Crystal, Symmetry, Method, Result
AgAuIn4, I422, LDA, unit-cell volume (12 atoms) 251.9 Å³
LiYC, P-6m2, HSE, unit-cell volume (3 atoms) 40.35 Å³
PtPd6Cu, P4/mmm, GGA-PBEsol, unit-cell volume 114.1 Å³; number of formula units Z 1
Y3SbO7, Cmcm, HSE, unit-cell volume (Z = 4) 577.3 Å³; volume per atom 13.12 Å³
Sr2CeYCu2RuO10, I4mm, r²SCAN, unit-cell volume 418.9 Å³; number of atoms in the cell 34; volume per atom 12.32 Å³
IrBi2, C2/m, r²SCAN, unit-cell volume 318.3 Å³; number of formula units Z 4
CaLaRh4Ge4, P4/mmm, MACE-MPA-0 (machine-learned potential), unit-cell volume 187.5 Å³; number of atoms in the cell 10
AgZnGa2, Cmcm, HSE, unit-cell volume (16 atoms) 290.3 Å³; volume per atom 18.14 Å³